Task: estimate the HSE06 result for Ac2HfN2O2 [I4/mmm].
Answer: theoretical lowest direct bandgap 2.260 eV and median optical transition energy 8.258 eV

Task: estimate the r²SCAN result for HfTi2InB [P4/mmm].
Answer: absolute value of the nuclear quadrupole coupling constant of titanium 76.0 MHz, frequency of the uppermost Ti NQR line 16.3 MHz, electric field gradient (EFG) Vzz at indium nuclei 3.18 ×10²¹ V/m², η of the EFG at In 0.14, absolute value of the nuclear quadrupole coupling constant of indium 59.3 MHz and frequency of the uppermost In NQR line 9.87 MHz